DFT results

1. Cu4O8Pd (F-43m): HSE06 (remark: doubtful) unit cell volume (52 atoms) 584.9 Å³
2. HfIn4Zr5 (P4/mmm): PBEsol unit cell volume 215.2 Å³, number of formula units Z 1
3. NbSnPtS6 (P3m1): optB88-vdW unit cell volume (Z = 1) 186.7 Å³, volume per atom 20.75 Å³
4. Co2PdPtSi2 (P4mm): vdW-DF-cx unit cell volume 75.04 Å³, number of formula units Z 1